Simulation summary

When BaMg2F7 (space group Cmmm) is calculated with r2SCAN with spin–orbit coupling, the magnetic anisotropy constant is 0.024 MJ/m³ and the magnetic anisotropy energy is 0.019 meV per magnetic atom.
When Fe4CoGe2 (space group R-3m) is calculated with r2SCAN with spin–orbit coupling, the magnetic anisotropy constant is -0.23 MJ/m³, the magnetic anisotropy energy is -0.025 meV per magnetic atom and the spin magnetisation is 1.52 T.
When LiMn(SO4)(OH) (space group P2_1/c) is calculated with r2SCAN with spin–orbit coupling, the magnetic anisotropy constant is 0.037 MJ/m³ and the magnetic anisotropy energy is 0.022 meV per magnetic atom.
When CrS6F2 (space group C2/m) is calculated with r2SCAN with spin–orbit coupling, the magnetic anisotropy constant is 0.41 MJ/m³ and the magnetic anisotropy energy is 0.42 meV per magnetic atom.
When K2Cr2SnS6 (space group C2/m) is calculated with r2SCAN with spin–orbit coupling, the magnetic anisotropy constant is 0.027 MJ/m³ and the magnetic anisotropy energy is 0.022 meV per magnetic atom.
We ran r2SCAN with spin–orbit coupling on ordered Zr0.5Ti0.5Co (space group P4/mmm) and found that its magnetic anisotropy constant is -0.13 MJ/m³, its magnetic anisotropy energy is -0.024 meV per magnetic atom and its spin magnetisation is 0.38 T.
When Ti2FePdBi2 (space group I-42d) is calculated with r2SCAN with spin–orbit coupling, the magnetic anisotropy constant is -0.25 MJ/m³ and the magnetic anisotropy energy is -0.18 meV per magnetic atom.
We ran r2SCAN with spin–orbit coupling on ZrFe4Ge2 (space group Pnnm) and found that its magnetic anisotropy constant is 0.35 MJ/m³, its magnetic anisotropy energy is 0.055 meV per magnetic atom, its magnetic anisotropy field is 0.77 T, its magnetic hardness parameter is 0.58, its bound on the energy product is 263 kJ/m³ and its spin magnetisation is 1.15 T.